Calculated properties

compound; space group; theory; remark; result
RbKGeF₆; P3m1, #156; r2SCAN+D3(BJ); -; cell volume (Z = 1) 130.8 Å³
BiSbTe₂I₂; Pm, #6; HSE06+D3(BJ); -; cell volume (Z = 1) 208.0 Å³
MgZnSc₄S₈; F-43m, #216; DFT-r2SCAN; -; "cell volume 1185 Å³; number of formula units Z 4"
D022 VAl₃; -; HSEsol; -; "cell volume 113.0 Å³; number of formula units Z 2"
V₄InGeN₂; P-6m2, #187; PET-OMat-S (machine-learned potential); -; "cell volume (Z = 1) 100.6 Å³; volume per atom 12.58 Å³"
Cs₅MnSe₄; I-4, #82; DFT-PBE; -; "cell volume (20 atoms) 876.2 Å³; volume per atom 43.81 Å³"
Y2FeAl3; R-3m; DFT-r2SCAN; -; cell volume (hexagonal axes, 18 atoms) 349.9 Å³
Ho₂Y₂Ni₉Ge₅; R-3m, #166; DFT-PBE; -; cell volume (hexagonal axes, Z = 3) 825.1 Å³
Tl₂At₃; I4₁/amd, #141; DFT-HSE06; -; "cell volume 855.4 Å³; number of formula units Z 4"
RuOsAl₂; P4/mmm, #123; DFT (LDA); -; "cell volume 52.15 Å³; number of atoms in the cell 4"
Ti₄RhIn₃; P4/mmm, #123; DFT-r2SCAN; -; cell volume (8 atoms) 144.0 Å³
Na4Li2Co2O5; P42/mnm; DFT-HSE06; -; "cell volume 351.8 Å³; number of atoms in the cell 26"
Fe₄Co₂NiIr; P4/mmm, #123; DFT-r2SCAN; -; "cell volume 95.68 Å³; number of atoms in the cell 8"
monoclinic WO₃; P2₁/c, #14; PET-OMat-S (machine-learned potential); doubtful: the cell isn't fully relaxed; "cell volume 459.1 Å³; number of formula units Z 8"
AuSnAsTe₃; P2₁/m, #11; r2SCAN+rVV10; -; "cell volume 334.6 Å³; number of formula units Z 2; volume per atom 27.88 Å³"
TaW; Cmmm, #65; r2SCAN+rVV10; -; "cell volume 66.56 Å³; number of atoms in the cell 4; volume per atom 16.64 Å³"
NaCl-type NdO; -; PET-OMat-S (machine-learned potential); -; "cell volume 128.4 Å³; number of formula units Z 4"
InAl3As4; P-43m; r2SCANh; -; cell volume (8 atoms) 191.8 Å³
Hf₂Mn₃Ni; R-3m, #166; DFT-r2SCAN; -; cell volume (hexagonal axes, Z = 3) 278.5 Å³
NbPd₂; Immm, #71; DFT-r2SCAN; -; "cell volume (6 atoms) 93.48 Å³; volume per atom 15.58 Å³"
cobalt pentlandite (Co₉S₈); -; r2SCAN+rVV10; -; "cell volume (Z = 4) 906.4 Å³; volume per atom 13.33 Å³"
TiPtSi; F-43m; DFT-r2SCAN; -; cell volume (12 atoms) 202.0 Å³
Fe7Ru3PdNi3; P4mm; PET-OMat-S (machine-learned potential); -; "cell volume 170.8 Å³; number of formula units Z 1"
SrBiF₅; C2/c, #15; DFT-r2SCAN; -; "cell volume 403.8 Å³; number of formula units Z 4"